formula & space group & method & result \\
\hline
ScAlN$_2$ & Pna2$_1$, #33 & PET-MAD-S 1.6+D3(BJ) (machine-learned potential) & unit cell volume 192.3 Å³; number of atoms in the cell 16 \\
LiZnGa$_3$P$_4$ & P$\bar{4}$3m, #215 & r²SCANh & unit cell volume 167.8 Å³; number of atoms in the cell 9 \\
ScTi$_4$N$_5$ & I4/m, #87 & r²SCAN & unit cell volume 196.0 Å³; number of atoms in the cell 20; volume per atom 9.800 Å³ \\
Ag$_2$CuSn & Pmm2, #25 & PET-OMat-S (machine-learned potential) & unit cell volume (Z = 2) 143.1 Å³ \\
chalcopyrite AGS & I$\bar{4}$2d, #122 & HSE & unit cell volume (16 atoms) 347.3 Å³ \\
Zr2GeSiSe2 & P-4m2 & r²SCAN & unit cell volume (6 atoms) 113.7 Å³ \\
BaNiCu$_4$ & P$\bar{6}$m2, #187 & r²SCAN & unit cell volume 96.60 Å³; number of formula units Z 1 \\
titanium monosilicide (TiSi) & Cmmm, #65 & GGA-PBE & unit cell volume 58.43 Å³; number of atoms in the cell 4 \\
Ca$_4$Ag$_{16}$Bi$_3$Sb & P$\bar{4}$3m, #215 & OFR2 & unit cell volume (Z = 1) 497.3 Å³ \\
CdZnO$_2$ & R3m, #160 & PET-OMAD-S (machine-learned potential) & unit cell volume (hexagonal axes, 12 atoms) 165.8 Å³ \\
B$_4$N$_3$P & Pmm2, #25 & GFN1-xTB (tight binding) & unit cell volume (8 atoms) 80.88 Å³ \\
ditellurium iodide (Te$_2$I) & C2/m, #12 & PBEsol+D3 & unit cell volume (Z = 4) 428.5 Å³ \\
AgAuHgSiSe$_4$ & I$\bar{4}$, #82 & PET-OMAD-S (machine-learned potential) & unit cell volume 400.2 Å³; number of atoms in the cell 16 \\
AgBi$_3$Te$_5$ & C2/m, #12 & r²SCAN+rVV10 & unit cell volume 1188 Å³; number of atoms in the cell 36 \\
CdZnTe$_2$ & P3m1, #156 & GGA-PBEsol & unit cell volume 124.3 Å³; number of atoms in the cell 4 \\
AcUZrO6 & P-31c & r²SCAN+U & unit cell volume 293.4 Å³; number of formula units Z 2 \\
In$_2$GaAlN$_4$ & P3m1, #156 & GGA-PBE & unit cell volume 108.6 Å³; number of formula units Z 1 \\
SrTe2 & I4/mcm & PET-OMAD-S (machine-learned potential) & unit cell volume 399.9 Å³; number of formula units Z 4 \\
Ta$_2$Nb & I4/mmm, #139 & DFT-LDA & unit cell volume 103.0 Å³; number of atoms in the cell 6 \\
tetragonal TiIr & - & r²SCAN+rVV10 & unit cell volume (Z = 1) 29.66 Å³ \\
aluminium (Al) & - & MACE-MPA-0 (machine-learned potential) & unit cell volume (4 atoms) 65.87 Å³ \\
Y$_2$RuZnC & P4/mmm, #123 & PET-OMat-S (machine-learned potential) & unit cell volume (Z = 1) 95.56 Å³; volume per atom 19.11 Å³ \\
Sc$_2$AlN$_3$ & P$\bar{3}$m1, #164 & DFT-LDA & unit cell volume (6 atoms) 59.70 Å³; volume per atom 9.950 Å³ \\
TaV2Si & Ama2 & r²SCAN & unit cell volume (16 atoms) 226.2 Å³ \\